Calculated properties

Within r2SCAN meta-GGA, Rb4Nb3SbO12 (R-3m) is found to have a volume of the conventional unit cell (hexagonal axes, 60 atoms) of 787.2 Å³ and a volume per atom of 13.12 Å³.

Within PBE+D3(BJ), trigonal Te is found to have a volume of the conventional unit cell (3 atoms) of 96.11 Å³.

Within r2SCAN meta-GGA, MgHf₂Nb (P4/mmm) is found to have a volume of the conventional unit cell (4 atoms) of 84.32 Å³.

YCdSnSbO₇ (Imma) was studied in r2SCAN meta-GGA, where its volume of the conventional unit cell (44 atoms) equals 555.7 Å³.

Within r2SCAN+U, Ba₅SrLa₂Fe₄O₁₅ (Cc) is found to have a volume of the conventional unit cell of 1711 Å³, a number of formula units Z of 4 and a volume per atom of 15.84 Å³.

MnP-type CrP was studied in DFT (PBEsol), where its volume of the conventional unit cell equals 93.86 Å³, its number of formula units Z equals 4 and its volume per atom equals 11.73 Å³.

Within MACE-MPA-0 (machine-learned potential), Li4CoSn2S7 (C2) is found to have a volume of the conventional unit cell (Z = 2) of 609.9 Å³.

orthorhombic BaSi2 (Pnma) was studied in r2SCAN meta-GGA, where its volume of the conventional unit cell equals 707.5 Å³, its number of atoms in the cell equals 24 and its volume per atom equals 29.48 Å³.